Computed values

At the r²SCAN level, Pt₃Rh on top of a-SiO₂ (remark: a learned potential made the glass) shows an effective work function of 5.162 eV, a work function of the parted electrode of 5.305 eV and a unrelaxed work of separation of 0.541 J/m². At the r²SCAN level, the Te 3d core level of ZnInAsTe (space group R3m) (reference: NiTe2, in space group 164) shows a binding energy from the valence band top of 572.39 eV, a binding energy shift of -0.23 eV, an initial state part of the shift of -1.12 eV and a screening part of the shift of 0.89 eV. According to r2SCAN+rVV10, Cu(111)/La₂SiO₅(−101) (X1 oxyorthosilicate structure) (remark: this method failed a lab check: a work of adhesion's change between two substrates) has a work of separation of 0.90 J/m², a work of adhesion (at most twice the metal's surface energy) of 0.90 J/m² and a contact angle of 121 degrees. According to r2SCAN+D3(BJ), a freestanding sheet of InGaSe₃ (space group C2/m) (1 monolayer) has a mean distance to the nearest neighbour of 2.469 Å, a height between the outermost atoms of 8.522 Å, a lattice constant a of 3.836 Å and a lattice constant b of 13.24 Å. At the HSE06 level, Zr₃TaNb₈ (space group R3m) (biaxially strained by -0.5% in the (10-10) plane) shows a density of states within about 0.4 eV of the Fermi level of 1.288 states/eV per atom, an energy relative to the unstrained cell of 0.354 meV/atom and a mean in-plane stress, positive in tension of -0.580 GPa. According to r²SCAN, ordered CuAlSe₀.₅S₁.₅ (space group C2) has a density of 3.87 g/cm³, an energy above competing phases of 5 meV/atom and a cohesive energy of 4.21 eV/atom. At the r²SCAN level, Ti₃Nb₂C₄ (space group C2/m) (remark: metallic, and in good metals electrons carry most of the heat) shows a bulk over shear modulus of 1.50, a longitudinal sound speed of 8.40 km/s, a transverse sound speed of 4.98 km/s, a mean sound speed of 5.52 km/s, a Debye temperature of 725 K and a minimum lattice thermal conductivity of 2.0 W/(m K). According to mBEEF, La₂CuAg (space group R3m) (remark: doubtful: it includes the strain energy of another functional's geometry) has a formation energy of -0.09 eV per atom.